| crystal | symmetry | functional | result |
|---|---|---|---|
| HfTiSe4 | Pc | SevenNet-0 (machine-learned potential) | volume of the unit cell 277.9 Å³; number of atoms in the cell 12 |
| YAuGa | No. 12 | HSE12s+SOC | volume of the unit cell (12 atoms) 248.2 Å³ |
| ZrOTe | No. 129 | DFT (r2SCAN) | volume of the unit cell (Z = 2) 124.0 Å³; volume per atom 20.67 Å³ |
| HfGeSiO₆ | No. 3 | DFT (r2SCAN) | volume of the unit cell (9 atoms) 161.2 Å³; volume per atom 17.91 Å³ |
| RuRh₂Ga₃ | No. 164 | DFT (r2SCAN) | volume of the unit cell (12 atoms) 161.5 Å³; volume per atom 13.46 Å³ |
| MgPd₂Cd₂ | No. 139 | DFT (r2SCAN) | volume of the unit cell (10 atoms) 172.9 Å³ |
| CdHfCl₆ | No. 146 | PBE+D3(BJ) | volume of the unit cell (hexagonal axes, Z = 3) 641.6 Å³ |
| MnFeCo₅ | No. 10 | MACE-MPA-0 (machine-learned potential) | volume of the unit cell 152.9 Å³; number of atoms in the cell 14 |